First-principles data

When La2Ni2Sn in Immm, orthorhombic is calculated with HSE, the lowest zone-center optical phonon frequency (negative if imaginary) is 84.51 cm-1.

We ran PET-OMat-S (machine-learned potential) on Nb4Cd3 in I4/mmm, tetragonal and found that its lowest zone-center optical phonon frequency (negative if imaginary) is 63.76 cm-1.

We ran GGA-PBEsol on Y3SbTe2 in Immm and found that its lowest zone-center optical phonon frequency (negative if imaginary) is 45.28 cm-1.

When Li2HgSiSe2Te2 in Fmm2 (+1.2% shear strain between [010] and [100]) is calculated with HSE, the lowest zone-center optical phonon frequency (negative if imaginary) is 25.69 cm-1.

We ran GGA-PBEsol on phi-AgIn2 in I4/mcm (-4.5% biaxial strain in the (110) plane) and found that its lowest zone-center optical phonon frequency (negative if imaginary) is 48.98 cm-1.

When Ta2Ti4C3N3 in P3m1, trigonal is calculated with MACE-MPA-0 (machine-learned potential), the lowest zone-center optical phonon frequency (negative if imaginary) is 70.83 cm-1.

When FrKI2 in R-3m, rhombohedral ((0001) biaxial strain, ε∥ = +3%, ε⊥ = 0) is calculated with r²SCAN, the lowest zone-center optical phonon frequency (negative if imaginary) is 41.23 cm-1, the mean electronic dielectric constant ε∞ is 2.646, the directionally averaged long-wavelength refractive index is 1.627 and the optical birefringence (extraordinary minus ordinary) is 0.009.

When Mg2Sc2MoWO8 in C2/m, monoclinic is calculated with GGA-PBEsol (remark: not the ground state), the lowest zone-center optical phonon frequency (negative if imaginary) is -364.3 cm-1.

When V5Ni in P2/m, monoclinic ((001) biaxial strain, ε∥ = +1.5%, ε⊥ = 0) is calculated with GGA-PBEsol (remark: doubtful: it relaxed to a cell whose proportions differ from the given one's by over 8%), the lowest zone-center optical phonon frequency (negative if imaginary) is 137.9 cm-1.

We ran GGA-PBEsol on Mg2ScZn in P4mm, tetragonal and found that its lowest zone-center optical phonon frequency (negative if imaginary) is 137.1 cm-1, its e-ph resistivity at room temperature (I ∥ ab) is 17.83 μΩ·cm, its 300 K lattice-scattering resistivity along c is 23.19 μΩ·cm, its dimensionless electron–phonon coupling λel-ph is 0.319 and its electron mean free path (EMFP) at room temperature is 6.470 nm.

When Al4N3P in Pm, monoclinic (-1.5% (001) biaxial strain) is calculated with HISS, the lowest zone-center optical phonon frequency (negative if imaginary) is 170.4 cm-1.

When Lu2CuAu in Fm-3m is calculated with GGA-PBEsol, the lowest zone-center optical phonon frequency (negative if imaginary) is 66.60 cm-1.

We ran PET-OMAD-S (machine-learned potential) on B1 indium monoselenide (+2.25% (001) biaxial strain) and found that its lowest zone-center optical phonon frequency (negative if imaginary) is 70.68 cm-1.

When Ti2PtNiGe2 in R3m, rhombohedral is calculated with r²SCAN, the lowest zone-center optical phonon frequency (negative if imaginary) is 111.4 cm-1.

We ran HSE on In4Ga2P3As3 in P3m1, trigonal and found that its lowest zone-center optical phonon frequency (negative if imaginary) is 34.02 cm-1.

When CdTa2O6 (cadmium metatantalate) in C2/m, monoclinic is calculated with GGA-PBEsol, the lowest zone-center optical phonon frequency (negative if imaginary) is 79.30 cm-1, the mean electronic dielectric constant ε∞ is 4.525, the mean phonon thermal conductivity κph at a temperature of 300 K is 3.938 W/m-K, the average lattice thermal conductivity of the isotopically pure crystal at room temperature is 3.949 W/m-K and the directionally averaged long-wavelength refractive index is 2.127.